Simulation summary

CoPt2Ni6 (space group C2/m) was studied in EAM (force field), where its cell volume (18 atoms) equals 205.9 Å³.

Within Stillinger-Weber (force field), Cd3ZnSe4 (space group P3m1) is found to have a cell volume of 210.6 Å³ and a number of formula units Z of 1.

Within r2SCAN meta-GGA, BaSnO3 (space group P63/mmc) is found to have a cell volume of 440.4 Å³, a number of atoms in the cell of 30 and a volume per atom of 14.68 Å³.

bcc Fe was studied in GGA-PBEsol, where its cell volume equals 21.66 Å³, its number of atoms in the cell equals 2 and its volume per atom equals 10.83 Å³.

Within DFT-LDA, AsN (space group C2/m) is found to have a cell volume (Z = 4) of 168.1 Å³.

Within HSEsol, ZnSi2PN5 (space group Cmc21) is found to have a cell volume of 370.8 Å³ and a number of atoms in the cell of 36.

Within PET-OMat-S (machine-learned potential), HfNi2Si2 (space group I4/mmm) is found to have a cell volume of 135.3 Å³ and a number of formula units Z of 2.

LiGaO2 (space group P4/mmm) was studied in PBE+D3, where its cell volume (Z = 1) equals 34.35 Å³ and its volume per atom equals 8.586 Å³.

Ni3Sn-type LaAl3 was studied in GGA-PBEsol, where its cell volume equals 173.4 Å³ and its number of formula units Z equals 2.

Within PET-OMAD-S (machine-learned potential), MgCd2S2Te (space group Imm2) is found to have a cell volume (12 atoms) of 323.5 Å³.

Within r2SCAN meta-GGA, Pt5Ga3 (space group Cmmm) is found to have a cell volume (16 atoms) of 237.9 Å³.

Within r2SCAN meta-GGA, Y2Rh2In (space group Immm) is found to have a cell volume of 212.6 Å³ and a number of atoms in the cell of 10.

HfZr2Se2Te4 (space group Cm) was studied in rVV10, where its cell volume (18 atoms) equals 535.6 Å³ and its volume per atom equals 29.75 Å³.

Within r2SCAN+rVV10, NaSrGe2O6 (space group Fm-3m) is found to have a cell volume (40 atoms) of 424.8 Å³ and a volume per atom of 10.62 Å³.

Within PET-OMAD-S (machine-learned potential), Ruddlesden-Popper Sr2ZrO4 (space group I4/mmm) is found to have a cell volume of 212.8 Å³ and a number of atoms in the cell of 14.

Within HSE06 hybrid DFT, Rh10NiPt (space group I4/mmm) (remark: doubtful) is found to have a cell volume of 325.2 Å³ and a number of formula units Z of 2.

Within r2SCAN+rVV10, Hf5PbSe8 (space group C2/m) is found to have a cell volume of 647.9 Å³ and a number of atoms in the cell of 28.

MgSc2In (space group P4/mmm) was studied in PET-OMat-S (machine-learned potential), where its cell volume equals 90.23 Å³ and its number of atoms in the cell equals 4.

RbGeNbS5 (space group P-1) was studied in r2SCAN+rVV10, where its cell volume equals 399.4 Å³ and its number of formula units Z equals 2.

Within PBE+D3, MgZnSe2 (space group Cm) is found to have a cell volume (16 atoms) of 397.9 Å³.

Within SevenNet-l3i5 (machine-learned potential), MgZnO2 (space group Cmmm) is found to have a cell volume (16 atoms) of 206.1 Å³.

La2CuAuZn4Sn2 (space group Amm2) was studied in r2SCAN+D3(BJ), where its cell volume (20 atoms) equals 418.1 Å³.

Tl2Te (space group C2/c) was studied in r2SCAN+D3, where its cell volume equals 4422 Å³ and its number of atoms in the cell equals 132.

MoPtS2Se2 (space group P-6m2) was studied in r2SCAN+D3(BJ), where its cell volume equals 119.4 Å³ and its number of formula units Z equals 1.

Within GGA-PBE, BaB2O3F2 (space group P21) is found to have a cell volume (Z = 2) of 181.1 Å³ and a volume per atom of 11.32 Å³.

NbN (space group P63mc) was studied in GGA-PBE, where its cell volume equals 52.85 Å³ and its number of atoms in the cell equals 4.

Mg6SSe5 (space group P3m1) was studied in vdW-DF-cx, where its cell volume (12 atoms) equals 318.2 Å³ and its volume per atom equals 26.52 Å³.

RhPt (space group I41/amd) was studied in GGA-PBEsol, where its cell volume (Z = 4) equals 114.1 Å³.

KRuF6 (space group R-3m) was studied in r2SCAN+rVV10, where its cell volume (hexagonal axes, Z = 3) equals 343.0 Å³.

Within AM05, SrPdZn (space group P-6m2) is found to have a cell volume of 70.22 Å³ and a number of formula units Z of 1.

Within PET-OMat-S (machine-learned potential), Sr2ZnBi2 (space group Ibam) is found to have a cell volume (Z = 4) of 690.3 Å³.

rock-salt ZrC (space group Fm-3m) was studied in r2SCAN meta-GGA, where its cell volume equals 104.6 Å³ and its number of formula units Z equals 4.